First-principles data

[HSE06] Cs2MnCl6 [Fm-3m]: unit-cell volume (36 atoms) = 1141 Å³, volume per atom = 31.69 Å³
[PET-MAD-S 1.6 (machine-learned potential)] Rb2ZnF6 [Fm-3m]: unit-cell volume = 601.6 Å³, number of formula units Z = 4
[r2SCAN+D4] La2Cu2Ga [P4/mbm]: unit cell volume = 226.5 Å³, number of atoms in the cell = 10, volume per atom = 22.65 Å³
[r2SCAN] PdSn3 [Pmmn]: cell volume V (Z = 2) = 187.2 Å³, volume per atom = 23.40 Å³
[r2SCAN] Li2BaOs2O7 [I4/mmm]: unit cell volume = 272.2 Å³, number of atoms in the cell = 24
[LDA] monoclinic Cu2GeS3: unit cell volume (Z = 4) = 417.1 Å³, volume per atom = 17.38 Å³
[r2SCAN] In3Ga2AlN6 [P3m1]: cell volume V (12 atoms) = 159.3 Å³, volume per atom = 13.28 Å³
[PET-OMAD-S (machine-learned potential)] HfTaV2Ge2 [P4mm]: unit cell volume = 92.79 Å³, number of formula units Z = 1
[r2SCAN] Mg3MoN3 [Cmcm]: volume of the conventional unit cell (Z = 4) = 322.0 Å³
[HSE06+D3] As2S3 [P21/c]: unit cell volume (20 atoms) = 435.6 Å³
[LDA] 2H-TaSe2: unit cell volume (Z = 2) = 125.0 Å³
[r2SCAN] Sc3Pd4Zn [R-3m]: volume of the conventional unit cell (hexagonal axes, 24 atoms) = 403.9 Å³
[r2SCAN+rVV10] Mg3HgTe4 [I-42m]: unit cell volume = 541.3 Å³, number of atoms in the cell = 16
[r2SCAN] Ba2LiO2F [R-3m]: unit cell volume (hexagonal axes, 18 atoms) = 386.4 Å³
[PET-OMat-S (machine-learned potential)] ordered Hf0.5Zr0.5N [P4/mmm]: unit cell volume (4 atoms) = 47.55 Å³, volume per atom = 11.89 Å³
[vdW-DF] alpha-cristobalite SiO2: unit cell volume (Z = 4) = 160.3 Å³, volume per atom = 13.35 Å³